DFT results

InGa2Al [P4/mmm]
functional: r²SCAN
volume of the conventional unit cell (4 atoms): 78.00 Å³

TaZrSTe3 [P3m1]
functional: rVV10
cell volume V (6 atoms): 164.2 Å³

tetragonal AsGaPd5 [No. 123]
functional: r²SCAN
unit-cell volume: 107.9 Å³
number of formula units Z: 1

rhombohedral Cd14La2Zn3 [No. 166]
functional: r²SCAN
unit-cell volume (hexagonal axes): 1226 Å³
number of atoms in the cell: 57
volume per atom: 21.51 Å³

hexagonal AlN3Sr3 [No. 176]
functional: PBEsol
unit-cell volume: 263.4 Å³
number of formula units Z: 2

tetragonal AuCdZr2 [No. 99]
functional: r²SCAN
cell volume V (4 atoms): 82.93 Å³
volume per atom: 20.73 Å³

orthorhombic BaMgS2 [No. 62]
functional: r²SCAN
unit cell volume (16 atoms): 402.2 Å³

orthorhombic MoN3Sc [No. 63]
functional: r²SCAN
unit cell volume (Z = 4): 241.9 Å³
volume per atom: 12.10 Å³

CrIrCo2 [Cmcm]
functional: PBEsol
cell volume V: 179.8 Å³
number of atoms in the cell: 16
volume per atom: 11.23 Å³

orthorhombic CuIrMoW [No. 25]
functional: PBEsol
conventional cell volume (4 atoms): 56.27 Å³

tetragonal Cd2Cl7Tl3 [No. 139]
functional: r²SCAN
cell volume (Z = 2): 699.9 Å³

Co6NiTi2Si2 [P3m1]
functional: r²SCAN
unit cell volume (11 atoms): 126.7 Å³
volume per atom: 11.52 Å³

trigonal AlO4W [No. 164]
functional: PET-OMat-S (machine-learned potential)
unit cell volume: 193.2 Å³
number of formula units Z: 2

tetragonal AGGS [No. 82]
functional: r²SCAN
unit cell volume: 318.5 Å³
number of formula units Z: 2
volume per atom: 22.75 Å³

orthorhombic IrRhW2 [No. 25]
functional: PBEsol
unit cell volume (Z = 1): 58.33 Å³

tetragonal Mg2STe [No. 122]
functional: PBEsol
volume of the unit cell: 438.3 Å³
number of formula units Z: 4